DFT results

orthorhombic BaNi2HfO6 (No. 53) by r2SCAN+U => unit cell volume 980.8 Å³, number of formula units Z 8
rhombohedral Ac2MnPdO6 (No. 148) by r2SCAN+U => unit cell volume (hexagonal axes, Z = 3) 392.1 Å³
rhombohedral Sb8Te (No. 146) by r2SCAN+D4 => unit cell volume (hexagonal axes, Z = 9) 2557 Å³
rhombohedral Zr6Cr7 (No. 166) by GGA-PBEsol => conventional cell volume (hexagonal axes, Z = 3) 618.1 Å³